Q: What does r2SCAN+U give for VBa3O5 in P4/ncc, no. 130?
A: The mean electron mass is 4.30 m_e.